Compound; Symmetry; System; measured; Functional; Result
PbMnO(BO3); No. 62; -; -; r2SCAN meta-GGA; "mass per unit volume 6.43 g/cm^3; energy relative to competing phases -24 meV per atom; energy of cohesion 5.46 eV atom⁻¹"
LiIrSe2; No. 164; -; -; r2SCAN meta-GGA; "mass per unit volume 8.17 g/cm^3; energy relative to competing phases 10 meV per atom; energy of cohesion 4.20 eV atom⁻¹"
YGe3; No. 63; -; -; r2SCAN+rVV10; "mass per unit volume 6.23 g/cm^3; energy relative to competing phases 32 meV per atom; energy of cohesion 4.64 eV atom⁻¹; density of states at the Fermi level 0.29 per eV per atom"
CrWO3; R-3; -; -; r2SCAN+U; mass per unit volume 9.26 g/cm^3
Mn2NI; No. 33; -; -; r2SCAN+rVV10; "mass per unit volume 5.16 g/cm^3; energy relative to competing phases 186 meV per atom; energy of cohesion 3.81 eV atom⁻¹"
Li4In; No. 12; -; -; r2SCAN meta-GGA; "mass per unit volume 2.56 g/cm^3; energy relative to competing phases 16 meV per atom; energy of cohesion 1.98 eV atom⁻¹; density of states at the Fermi level 0.35 per eV per atom"
BiB3O6; No. 5; -; density 4.8969 g/cm³ (single crystal); r2SCAN+rVV10; "mass per unit volume 5.19 g/cm^3; energy relative to competing phases 37 meV per atom; energy of cohesion 6.19 eV atom⁻¹"
Cs2GeI2Br4; No. 139; -; -; r2SCAN meta-GGA; "mass per unit volume 4.39 g/cm^3; energy relative to competing phases 25 meV per atom; energy of cohesion 2.62 eV atom⁻¹"
ordered Ta0.2Nb0.8B; No. 63; -; -; DFT (PBE); "mass per unit volume 8.80 g/cm^3; energy relative to competing phases -1 meV per atom; energy of cohesion 7.54 eV atom⁻¹; density of states at the Fermi level 0.25 per eV per atom"
Lu5Ir3; No. 193; -; -; r2SCAN+rVV10; "mass per unit volume 14.18 g/cm^3; energy relative to competing phases 36 meV per atom; energy of cohesion 6.59 eV atom⁻¹; density of states at the Fermi level 0.46 per eV per atom"
Ba2Ca(BO3)2; No. 12; -; -; r2SCAN+rVV10; mass per unit volume 4.79 g/cm^3
Sc2PH2; P-3m1; -; -; r2SCAN meta-GGA; "mass per unit volume 3.11 g/cm^3; energy relative to competing phases 33 meV per atom; energy of cohesion 4.32 eV atom⁻¹; density of states at the Fermi level 0.29 per eV per atom"
defect chalcopyrite CdGa2Te4; I-4; -; density 5.77 g/cm³ (defect chalcopyrite); r2SCAN meta-GGA; "mass per unit volume 5.50 g/cm^3; energy relative to competing phases -19 meV per atom"
LiSiBO4; No. 20; -; -; r2SCAN meta-GGA; "mass per unit volume 2.78 g/cm^3; energy of cohesion 6.12 eV atom⁻¹"
ordered W0.5Mo0.5F3; No. 148; -; -; r2SCAN+U; "mass per unit volume 5.75 g/cm^3; energy relative to competing phases -18 meV per atom"
LiFe5O8; No. 160; -; Li0.5Fe2.5O4 (P4332): density 4.75 g/cm³ (ordered structure, x-ray); r2SCAN+U; "mass per unit volume 4.68 g/cm^3; energy relative to competing phases 27 meV per atom"
TlCu2VO4; No. 86; -; -; r2SCAN meta-GGA; "mass per unit volume 4.78 g/cm^3; energy relative to competing phases 95 meV per atom; energy of cohesion 4.65 eV atom⁻¹"
K3TaSe4; No. 217; -; -; r2SCAN meta-GGA; "mass per unit volume 3.92 g/cm^3; energy of cohesion 3.90 eV atom⁻¹"
Hf4Os5Si; No. 123; -; -; r2SCAN meta-GGA; "mass per unit volume 17.35 g/cm^3; energy relative to competing phases 93 meV per atom; energy of cohesion 7.71 eV atom⁻¹; density of states at the Fermi level 0.10 per eV per atom"
ZnHfN2; P3m1; -; -; DFT (PBE); "mass per unit volume 9.17 g/cm^3; energy of cohesion 5.45 eV atom⁻¹"
MnSO3F2; P-1; -; -; r2SCAN+U; "mass per unit volume 2.88 g/cm^3; energy relative to competing phases 28 meV per atom"
TiMoGe; No. 156; -; -; DFT (PBEsol); "mass per unit volume 7.429 g/cm^3; average nearest-neighbour interatomic distance 2.598 angstrom; length of lattice vector a 3.109 angstrom; unit-cell edge length c 5.779 angstrom; mean distance between the germanium site and the 6 closest atoms 2.632 angstrom"
LaCoAl3; No. 107; spin-restricted; -; r2SCAN meta-GGA; "mass per unit volume 4.82 g/cm^3; energy of cohesion 4.26 eV atom⁻¹; density of states at the Fermi level 0.81 per eV per atom"
K2AuInSb2; No. 25; -; -; HSEsol; mass per unit volume 5.18 g/cm^3
Ca2Lu2S5; No. 38; -; -; r2SCAN+rVV10; "mass per unit volume 4.78 g/cm^3; energy relative to competing phases 53 meV per atom; energy of cohesion 5.58 eV atom⁻¹"
Nd3TmO6; No. 156; -; -; r2SCAN meta-GGA; "mass per unit volume 7.83 g/cm^3; energy relative to competing phases 46 meV per atom"
RhTeCl; No. 59; -; -; r2SCAN+D4; "mass per unit volume 6.29 g/cm^3; energy relative to competing phases 57 meV per atom; density of states at the Fermi level 0.20 per eV per atom"
V2W15P3; No. 38; -; -; r2SCAN meta-GGA; "mass per unit volume 16.09 g/cm^3; energy relative to competing phases 39 meV per atom; energy of cohesion 7.14 eV atom⁻¹; density of states at the Fermi level 0.42 per eV per atom"
Na2LaBiS4; No. 119; -; -; r2SCAN+rVV10; "mass per unit volume 4.53 g/cm^3; energy relative to competing phases 11 meV per atom; energy of cohesion 4.16 eV atom⁻¹"
Ra2AcBiO6; No. 225; -; -; r2SCAN meta-GGA; "mass per unit volume 8.87 g/cm^3; energy relative to competing phases 15 meV per atom; energy of cohesion 5.07 eV atom⁻¹"
elpasolite Rb2KScF6; -; -; -; r2SCAN meta-GGA; "mass per unit volume 3.34 g/cm^3; energy relative to competing phases 10 meV per atom; energy of cohesion 4.71 eV atom⁻¹"
Yb2ZrS4; No. 12; -; -; r2SCAN meta-GGA; "mass per unit volume 5.83 g/cm^3; energy of cohesion 5.25 eV atom⁻¹"